First-principles data

Crystal; Functional; Remark; Result
film of TiO2 (112) (I41/amd) on CaGeN2 (001) (I-42d); r²SCAN+rVV10; -; "work of separation W_sep 2.43 J m-2; shortest nearest-neighbour distance across the interface 1.80 angstrom; dipole-induced potential shift at the interface 1.19 eV"
film of Pt (100) (Fm-3m) on Ir (100) (Fm-3m), fit 3; r²SCAN+rVV10; -; "work of separation W_sep 5.96 J m-2; shortest nearest-neighbour distance across the interface 2.74 angstrom; contact potential 0.154 eV"
film of PaAs (100) (Fm-3m) on SrMg2Sb2 (0001) (P-3m1); r²SCAN+rVV10; this method failed a lab check: work of separation; work of separation W_sep 1.16 J m-2
film of GeSe (100) (Pnma) on Si2CN4 (100) (Aea2); r²SCAN+rVV10; -; "work of separation W_sep 0.72 J m-2; shortest nearest-neighbour distance across the interface 1.91 angstrom; dipole-induced potential shift at the interface -0.42 eV"